Calculated properties

Al2Mg [P6_3/mmc, hexagonal] by r2SCAN -> reflectivity for light of wavelength 450 nm 85 %, reflectivity for light of wavelength 550 nm 85 %, reflectivity for light of wavelength 633 nm 86 %, reflectivity for light of wavelength 650 nm 86 %
calcium pyrotantalate [Fd-3m, cubic], electron carriers by r2SCAN + SOC -> Seebeck coefficient at 600 K and a carrier concentration of 1e+18 cm⁻³ -688 μV/K, Seebeck coefficient at 600 K and a carrier concentration of 1e+19 cm⁻³ -491 μV/K, Seebeck coefficient at 600 K and a carrier concentration of 1e+20 cm⁻³ -299 μV/K, Seebeck coefficient at 600 K and a carrier concentration of 1e+21 cm⁻³ -134 μV/K
La3Zn2Al4 [C2/m] by r2SCAN -> La 5d PDOS at E_F (states/eV/La atom) 1.00, La 4f PDOS at E_F (states/eV/La atom) 0.065, Zn 3d PDOS at E_F (states/eV/Zn atom) 0.013, Al 3p PDOS at E_F (states/eV/Al atom) 0.40
La2AuAl3 [P63/mmc] by r2SCAN -> Al quadrupolar coupling constant C_Q (absolute value) 5.53 MHz, highest ν_NQR(Al) 1.64 MHz
Au2SnU [R-3m, rhombohedral] by PBEsol -> density of states N(E) averaged over approximately E_F ± 0.4 eV 1.722 states/eV per atom, maximum local spin moment 2.029 Bohr magnetons
GaSSeTl [R3m, rhombohedral] by MACE-MPA-0+D3(BJ) (machine-learned potential) -> lowest optical-branch frequency at the BZ center (negative for an imaginary mode) 20.13 cm-1
zirconium disulfide [R-3m, rhombohedral] by rVV10 -> lowest optical-branch frequency at the BZ center (negative for an imaginary mode) 138.9 cm-1
3R-zirconium dichloride [R3m, rhombohedral], electron carriers by r2SCAN + SOC (remark: The undoped crystal's own electrons and holes change the coefficient by 10 μV/K or more up to 10¹⁹ per cm³ at 900 K, and the second set's often at heavier doping and lower temperature too. Those values hang on the gap, and on giving electrons and holes the same relaxation time. r2SCAN usually makes a gap too narrow. HSE06 gives these bands a gap of 1.36 eV) -> Seebeck coefficient at 600 K and a carrier concentration of 1e+18 cm⁻³ -712 μV/K, Seebeck coefficient at 600 K and a carrier concentration of 1e+19 cm⁻³ -515 μV/K, Seebeck coefficient at 600 K and a carrier concentration of 1e+20 cm⁻³ -319 μV/K, Seebeck coefficient at 600 K and a carrier concentration of 1e+21 cm⁻³ -138 μV/K
Cl4F2K2Si [C2/m, monoclinic] by PBEsol (remark: doubtful) -> directional harmonic mean hole mass ⟨1/m_h*⟩⁻¹ 1.412 m_e
(001)-oriented Ca2OP2Sr2 surface [I4/mmm, tetragonal], terminated by Sr over P by r2SCAN -> surface energy 0.54 J m-2
Zr2BiSb [R3m] by PBEsol -> lowest optical-branch frequency at the BZ center (negative for an imaginary mode) 107.1 cm-1
Fm-3m Ag(111) on Immm RbO(011) by r2SCAN+rVV10 with HSE06 band edges (remark: this method failed a lab check: a barrier's change between two metals on one substrate) -> E_c − E_F at the interface 2.65 eV, E_F − E_v at the interface 0.845 eV